Cu3VO4 (space group I-42m)
functional: HSE
net magnetic moment: 0.00 μB per formula unit